compound & space group & system & theory & remark & result \\
\hline
C13H10Cl5NO & P-1 & - & r²SCAN+rVV10 & - & energy above hull 269 meV/atom; cohesive energy 4.75 eV/atom; density 1.74 g/cm³ \\
AgAl₂CuSe₄ & I-42m, #121 & Seᵢ & HSE & - & transition level above valence band (+1/0) 0.26 eV; transition level below conduction band (+1/0) 1.49 eV; transition level above valence band (0/-2) 1.71 eV; transition level below conduction band (0/-2) 0.03 eV \\
AgIn₄SbSe₈ & R3m, #160 & - & r²SCAN+rVV10 & may be too low, without LO-TO splitting & highest phonon frequency 225 cm-1 \\
Bi₂NiO₉Sr₃ & P-3m1, #164 & - & PBEsol+DMFT & - & largest lasting moment of a d shell in the paramagnet 0.243 μB; largest instantaneous moment of a d shell 1.304 μB; mass enhancement of the quasiparticles 1.585 \\
AcGa₂Pd₂Sc & P-3m1, #164 & - & r²SCAN & - & volume 21.0 Å³ per atom \\
Co₄Ga₂MnV & R3m, #160 & R3m configuration, 25% heteroatomic pairs & GGA-PBEsol & - & computed band gap 0.00 eV \\
Ga₂Sc₃Zn₄ & C2/m, #12 & - & r²SCAN & - & elastic constant (C44) 72.0 GPa; elastic constant (C55) 54.4 GPa; elastic constant (C66) 73.3 GPa; elastic constant (C15) -19.0 GPa; elastic constant (C25) 2.5 GPa; elastic constant (C35) -17.7 GPa \\
amorphous Te-As (35 at.% As, balance Te) & - & - & a learned potential & - & density 5.492 g/cm³; number density 30.296 atoms/nm³; mean coordination 2.569 \\